DFT results

With r2SCAN + spin-orbit coupling, we obtain for electrons in Ag2PbO2 (C2/c) a Seebeck coefficient (1e+18 cm⁻³ doping, 600 K) of -517 μV/K, a Seebeck coefficient (1e+19 cm⁻³ doping, 600 K) of -321 μV/K, a Seebeck coefficient (1e+20 cm⁻³ doping, 600 K) of -144 μV/K and a Seebeck coefficient (1e+21 cm⁻³ doping, 600 K) of -65 μV/K. Calculations on AuInO2 (R-3m) with HSE06 + spin-orbit coupling yield an intrinsic conductivity per unit relaxation time (σ/τ) at T = 600 K of 0.0011 ×10¹⁸ per Ω m s and an intrinsic conductivity per unit relaxation time (σ/τ) at T = 900 K of 0.043 ×10¹⁸ per Ω m s. With DFT-r2SCAN, we obtain for Mg<sub>2</sub>ZnIn (I4/mmm) a N_3d(E<sub>F</sub>) of Zn in states/(eV·Zn atom) of 0.008, a N_5s(E<sub>F</sub>) of In in states/(eV·In atom) of 0.073 and a N_5p(E<sub>F</sub>) of In in states/(eV·In atom) of 0.48. Calculations on alpha-Ge<sub>3</sub>N<sub>4</sub> (ε<sub>biax</sub> = +1.2% in the (11-20) plane) with DFT (LDA) (remark: doubtful: the cell isn't fully relaxed) yield an energy relative to the unstrained structure of 3.879 meV/atom and an average in-plane stress (tensile positive) of 4.252 GPa. With r2SCAN+rVV10, we obtain for Y<sub>2</sub>I<sub>3</sub> (C2/m) a formation energy of -1.32 eV per atom. With DFT-r2SCAN, we obtain for CaZn<sub>2</sub>Ti<sub>2</sub>O<sub>7</sub> (Imm2) (remark: signs depend on the cell's orientation) a piezoelectric stress constant (e<sub>15</sub>) of 0.83 C/m2, a piezoelectric stress constant (e<sub>24</sub>) of 0.81 C/m2, a piezoelectric stress constant (e<sub>31</sub>) of -0.11 C/m2, a piezoelectric stress constant (e<sub>32</sub>) of 0.27 C/m2 and a piezoelectric stress constant (e<sub>33</sub>) of 1.42 C/m2. Calculations on a B(10-11)/GeS(100) junction with r2SCAN+rVV10 yield a work of interfacial separation of 2.11 J m⁻², a shortest nearest-neighbor distance across the interface of 1.92 Å and an interface dipole potential of 1.23 eV. With r2SCAN + spin-orbit coupling, we obtain for FeOCl-type TiNI (remark: The undoped crystal's own electrons and holes change the coefficient by 10 μV/K or more up to 10¹⁹ per cm³ at 300 K, up to 10²⁰ at 600 K and up to 10²⁰ at 900 K, and the second set's often at heavier doping and lower temperature too. Those values, of which some even have their sign reversed, hang on the gap, and on giving electrons and holes the same relaxation time. r2SCAN usually makes a gap too narrow. HSE06 gives these bands a gap of 0.47 eV) an intrinsic σ/τ along c at 300 K of 0.11 ×10¹⁸ per Ω m s, an intrinsic σ/τ along c at 600 K of 0.30 ×10¹⁸ per Ω m s and an intrinsic σ/τ along c at 900 K of 0.47 ×10¹⁸ per Ω m s. With DFT-r2SCAN, we obtain for NiRh<sub>5</sub>Al<sub>4</sub> (P4/mmm) a stiffness coefficient c<sub>11</sub> of 346 GPa, a stiffness coefficient c<sub>12</sub> of 151 GPa, a stiffness coefficient c<sub>13</sub> of 157 GPa, a stiffness coefficient c<sub>33</sub> of 337 GPa, a stiffness coefficient c<sub>44</sub> of 123 GPa and a stiffness coefficient c<sub>66</sub> of 130 GPa. Calculations on Sr<sub>3</sub>V(BO<sub>3</sub>)<sub>3</sub> (R-3) (temp. 600 K) with r2SCAN+U yield a heat-carrier mean free path (median) of 8.9 nm, a median heat-carrier speed of 3.3 km/s and a median relaxation time of heat-carrying phonons of 2.4 ps. Calculations on amorphous Sb<sub>15</sub>Te<sub>56</sub>Se<sub>9</sub>S<sub>20</sub> with r2SCAN+rVV10 (remark: a learned potential made the glass) yield a mass per unit volume of 5.22 g cm⁻³. Calculations on antimony replacing germanium (Sb<sub>Ge</sub>) in Mg<sub>2</sub>GeSiN<sub>4</sub> (Pmn2<sub>1</sub>) with r2SCAN with HSE06 band edges yield a (+/0) charge transition level above the VBM of 2.89 eV, a (+/0) charge transition level below the CBM of 1.08 eV, a (0/-) charge transition level above the VBM of 3.23 eV and a (0/-) charge transition level below the CBM of 0.73 eV. Calculations on Ba2RuO3 (Immm) with DFT-r2SCAN yield a theoretical density of 6.68 g cm⁻³, an energy relative to the most stable decomposition products of 87 meV/atom and an E<sub>coh</sub> of 5.32 eV per atom. With r2SCAN+U, we obtain for Fr<sub>2</sub>NaNiF<sub>6</sub> (I4/mmm) a formation energy of -2.58 eV per atom. With DFT-r2SCAN, we obtain for SrAu<sub>3</sub>In<sub>3</sub> (Pmmn) a theoretical density of 10.35 g cm⁻³, an energy relative to the most stable decomposition products of -19 meV/atom, an E<sub>coh</sub> of 3.31 eV per atom and a DOS at the Fermi level of 0.34 per eV per atom. With DFT-r2SCAN, we obtain for Rb<sub>2</sub>PbZnO<sub>4</sub> (I-4) a hull distance of 30 meV/atom, an E<sub>coh</sub> of 3.53 eV per atom, a theoretical density of 5.73 g cm⁻³ and a formation energy E<sub>f</sub> calculated with spin–orbit coupling (SOC) of -1.368 eV per atom.